Computed values

Within r2SCAN+rVV10 with HSE06 band edges, tetragonal TeO2 (101) with a cubic LaS (100) overlayer (remark: this method failed a lab check: a barrier's change between two metals on one substrate) is found to have an n-type barrier height of 1.18 eV and a p-type barrier height of 2.94 eV.
Within r2SCAN+rVV10 with HSE06 band edges, hexagonal AlN (10-10) with an orthorhombic Mo2C (010) overlayer (remark: this method failed a lab check: a barrier's change between two metals on one substrate) is found to have an n-type barrier height of 2.45 eV and a p-type barrier height of 3.19 eV.
Within r2SCAN+rVV10 with HSE06 band edges, orthorhombic AlGaN2 (010) [wurtzite (10-10)] with a monoclinic NbAs2 (001) overlayer (remark: this method failed a lab check: a barrier's change between two metals on one substrate) is found to have an n-type barrier height of 2.07 eV and a p-type barrier height of 2.32 eV.
Within r2SCAN+rVV10 with HSE06 band edges, hexagonal CdS (0001)A with a CsCl-type YbPd (111) overlayer (remark: this method failed a lab check: a barrier's change between two metals on one substrate) is found to have an n-type barrier height of -0.07 eV and a p-type barrier height of 2.26 eV.
a film of WC on Ga2AsSb (001) was studied in r2SCAN with HSE06 band edges (remark: this method failed a lab check: a barrier's change between two contacts on one III–V crystal; this method failed a lab check: a barrier's change between two nitrides or other such compounds on Si or Ge), where its n-type barrier height equals -0.09 eV and its p-type barrier height equals 0.51 eV.
Within r2SCAN+rVV10 with HSE06 band edges, single-layer GaTe contacted by VSe2 (remark: this method failed a lab check: a barrier's change between two contacts, against spectra) is found to have an n-type barrier height of 1.42 eV and a p-type barrier height of 0.705 eV.
Within r2SCAN+rVV10 with HSE06 band edges, cubic GaN (100) with a hexagonal MoP (10-10) overlayer (remark: this method failed a lab check: a barrier's change between two metals on one substrate) is found to have an n-type barrier height of 0.63 eV and a p-type barrier height of 2.37 eV.
PdSb2 on c-BN(110) was studied in r2SCAN with HSE06 band edges (remark: this method failed its lab check), where its n-type barrier height equals 2.45 eV and its p-type barrier height equals 3.34 eV.
Pm-3m HfRu(110) on R32 Ga7Te10(01-12) was studied in r2SCAN+rVV10 with HSE06 band edges (remark: this method failed a lab check: a barrier's change between two metals on one substrate), where its n-type barrier height equals 0.776 eV and its p-type barrier height equals 0.711 eV.
Within r2SCAN+rVV10 with HSE06 band edges, monoclinic HfS3 (001) with a tetragonal TiGa3 (112) overlayer (remark: this method failed a lab check: a barrier's change between two metals on one substrate) is found to have an n-type barrier height of 0.30 eV and a p-type barrier height of 1.64 eV.
Within r2SCAN+rVV10 with HSE06 band edges, monolayer antimonene on Ta(110) (remark: this method failed a lab check: a barrier's change between two contacts, against spectra) is found to have an n-type barrier height of 0.789 eV and a p-type barrier height of 0.681 eV.
Within r2SCAN+rVV10 with HSE06 band edges, tetragonal Ba2HfS4 (001) with a rock-salt NbN (100) overlayer (remark: this method failed a lab check: a barrier's change between two metals on one substrate) is found to have an n-type barrier height of -0.160 eV and a p-type barrier height of 1.78 eV.
a film of Tl on CdS (10-10) was studied in r2SCAN with HSE06 band edges (remark: this method failed a lab check: a barrier's change between two contacts on one III–V crystal; this method failed a lab check: a barrier's change between two nitrides or other such compounds on Si or Ge), where its n-type barrier height equals 0.60 eV and its p-type barrier height equals 1.56 eV.
Within r2SCAN+rVV10 with HSE06 band edges, P63/mmc Hf(0001) on P63/mmc LiO(0001) (remark: this method failed a lab check: a barrier's change between two metals on one substrate) is found to have an n-type barrier height of 3.31 eV and a p-type barrier height of 1.05 eV.
Within r2SCAN with HSE06 band edges, a film of Hf5Ga3 on InGaP2 (001) (remark: this method failed its lab check) is found to have an n-type barrier height of 0.69 eV and a p-type barrier height of 1.04 eV.
Within r2SCAN+rVV10 with HSE06 band edges, P63/mmc Be(0001) on F-43m GaN(110) (remark: this method failed a lab check: a barrier's change between two metals on one substrate) is found to have an n-type barrier height of 0.72 eV and a p-type barrier height of 2.29 eV.